First-principles data

ZrVGa (P4/nmm) (on the lattice of ZrVSi) was studied in DFT-PBEsol (remark: without LO-TO splitting), where its highest zone-center phonon equals 297 cm⁻¹.

Zr3AlC (Pm-3m) was studied in DFT-PBEsol (remark: without LO-TO splitting), where its highest zone-center phonon equals 609 cm⁻¹.